With r2SCAN+rVV10, we obtain for Pd3Fr2S4 (Fmmm) an energy above hull (E_hull) of 0.0 meV/atom, a D_calc of 6.15 g/cm^3 and a spin-orbit-corrected formation energy per atom of -0.870 eV/atom.
Calculations on EuSrH2Br2 (P4mm) with r2SCAN yield an energy above hull (E_hull) of 2 meV/atom, a cohesive energy E_c of 3.47 eV/atom and a D_calc of 5.22 g/cm^3.
With r2SCAN, we obtain for In4Mg3Y2 (Cmce) an Y 4d PDOS at E_F (states/eV/Y atom) of 1.03, an In 5s PDOS at E_F (states/eV/In atom) of 0.046 and an In 5p PDOS at E_F (states/eV/In atom) of 0.36.
With r2SCAN+rVV10, we obtain for YBa2NaTe4 (P2/m) a shortest Y–Te bond length of 3.10 Å, a shortest Na–Te bond length of 3.21 Å and a shortest Ba–Te bond length of 3.40 Å.
With r2SCAN, we obtain for titanium sesquisulfide (C2/c) a ΔE_f of -1.59 eV/atom.
With r2SCAN+rVV10, we obtain for zirconium(0001) [P63/mmc] on a copper(I) chloride (110) [F-43m] substrate (remark: this method failed a lab check: work of separation) a W_sep of 2.52 J/m^2.
With r2SCAN+rVV10, we obtain for AmKGeS4 (P21) an energy above hull (E_hull) of 0.0 meV/atom, a cohesive energy E_c of 4.16 eV/atom, a D_calc of 4.49 g/cm^3 and a spin-orbit-corrected formation energy per atom of -1.330 eV/atom.
With r2SCAN, we obtain for PdAs2O6 (Pmna) a conduction-band effective mass of 2.30 m₀.
Calculations on VCu2AgSe4 (P-42m) (for T = 300 K) with r2SCAN yield a phonon frequency at which cumulative κ_lat reaches 50% of the total of 25 cm⁻¹ and a phonon frequency at which cumulative κ_lat reaches 90% of the total of 58 cm⁻¹.
Calculations on Cu3SbTe4 (I-42m) with r2SCAN+rVV10 yield a bulk modulus B_0 of 57 GPa.
With r2SCAN, we obtain for Fe20Mn3B6 (Fm-3m) a volume of 10.6 Å³/atom.
With r2SCAN, we obtain for PtPd3Ca6 (P21/m) a Pd 4d electron count per atom (filled states) of 9.7, an E_F-referenced center of mass of the occupied Pd 4d partial DOS of -2.88 eV, a Pt 5d electron count per atom (filled states) of 9.5 and an E_F-referenced center of mass of the occupied Pt 5d partial DOS of -3.00 eV.
With LDA, we obtain for Rh2CuTe4 (Fd-3m) a DOS near E_F (about ±0.4 eV) of 0.398 states/eV per atom.
With r2SCAN, we obtain for Sr2RhPtAl4 (Amm2) a 450 nm reflectance of 37 %, a 550 nm reflectance of 49 %, a 633 nm reflectance of 59 % and a 650 nm reflectance of 60 %.
Calculations on Sc4SnCBi (Cmcm) with r2SCAN yield a Sc 3d electron count per atom (filled states) of 1.8, an E_F-referenced center of mass of the occupied Sc 3d partial DOS of -2.52 eV, a Sn 5s electron count per atom (filled states) of 1.5, an E_F-referenced center of mass of the occupied Sn 5s partial DOS of -7.88 eV, a Sn 5p electron count per atom (filled states) of 3.5 and an E_F-referenced center of mass of the occupied Sn 5p partial DOS of -2.33 eV.
Calculations on W4S2TeSe5 (Cm) with HSE06 yield a calculated band gap E_g of 1.19 eV.
With r2SCAN, we obtain for Mg2PtGe (P63/mmc) a volume of 17.6 Å³/atom.
With r2SCAN, we obtain for GaZn4Rh5 (P4/mmm) a calculated band gap E_g of 0.00 eV.
Calculations on thorium oxide (Fm-3m) (for T = 300 K) with r2SCAN yield a lattice contribution to the thermal conductivity of 15 W/(m K), a k_L (no isotope scattering) of 15 W/(m K), a polycrystalline lattice thermal conductivity (100 nm grain size) of 11 W/(m K), a phonon thermal diffusivity D_ph of 6.5 mm²/s, a volumetric heat capacity at constant volume of 2.33 MJ/(m³ K) and a heat-capacity-weighted phonon–phonon linewidth in per cent of frequency of 1.8. Experimentally, ThO2 (Fm-3m) has a thermal conductivity of 13 W/(m K) (300 K, density 9110 kg/m3).
With r2SCAN+U, we obtain for CrMnCsF7 (C2) (remark: the magnetic order is undecided) a maximum local magnetic moment of 3.30 Bohr magnetons, a spontaneous magnetization of 0.31 T and a FM stabilisation energy against the most favourable competing order of -10 meV per magnetic atom.
With r2SCAN+U+rVV10, we obtain for Fr3Mn2I8 (R-3m) a Mn magnetic moment of 4.39 Bohr magnetons.
With r2SCAN+D3(BJ)-ATM, we obtain for the (11-20) Pt2SrGe surface (P63/mmc) (10.8 Å thick film) (remark: doubtful) a DOS near E_F (about ±0.2 eV) of 0.379 states/eV per atom.
With N12, we obtain for ZnPt9V2 (P4/mmm) a DOS near E_F (about ±0.4 eV) of 0.927 states/eV per atom, a spin polarization near E_F of 36.52 % and a maximum local spin moment of 0.821 Bohr magnetons.
Calculations on LaClBrI (R3m) with PET-MAD-S 1.6+D3(BJ) (machine-learned potential) yield a bulk modulus B_0 of 26 GPa.